Q: What does r²SCAN give for CaNi$_6$In$_6$ in Immm?
A: The V$_{zz}$(Ca) is -0.65 ×10²¹ V/m², the Ca-site field-gradient asymmetry parameter is 0.20, the Ca quadrupolar coupling constant C$_Q$ (absolute value) is 0.645 MHz and the highest-frequency Ca NQR line is 0.138 MHz.

Task: estimate the r2SCAN+U result for Li$_4$CrW$_2$SbO$_{12}$ in P1.
Answer: V$_{zz}$(Cr) 1.64 ×10²¹ V/m², Cr-site field-gradient asymmetry parameter 0.24, Cr quadrupolar coupling constant C$_Q$ (absolute value) 5.93 MHz, highest-frequency Cr NQR line 2.99 MHz, V$_{zz}$(Sb) -3.12 ×10²¹ V/m² and Sb-site field-gradient asymmetry parameter 0.37